Simulation summary

Fe7Al3(510) slab in C2/m; RPBE; E_ads of COOH (RPBE) -0.75 eV; E_ads of HCOO (RPBE) -1.36 eV; E_ads(COOH) − E_ads(HCOO) (RPBE) 0.607 eV